Computed values

| crystal | space group | case | method | phononic part of the thermal conductivity for heat flow along the crystallographic a axis [W/mK] | LTC along the b-axis [W/mK] | lattice thermal conductivity κ_l in the c direction [W/mK] |
|---|---|---|---|---|---|---|
| Ca4SeS3 | P2/c | at 600 K | r2SCAN | 4.5 | 4.3 | 4.6 |